{"compound": "Rh2NiGa", "space_group": "Fm-3m", "method": "r²SCAN", "electrons per atom (filled shells, Ga 4p)": 2.3, "band centre from the Fermi level (filled shells, Ga 4p) [eV]": -4.18}